Simulation summary

Bi1 Rh1 Ti1 (F-43m, cubic) was studied in GGA-PBEsol, where its lowest zone-center optical phonon frequency (negative if imaginary) equals 180.3 cm^-1, its average electronic part of the relative permittivity equals 21.80, its mean linear expansion coefficient α at 300 K equals 8.164 ×10⁻⁶ K⁻¹, its mode-averaged Grüneisen parameter at T = 300 K equals 1.732, its molar heat capacity at constant pressure and 300 K equals 71.55 J/(mol K) and its third-law entropy at 298.15 K equals 103.17 J/(mol K).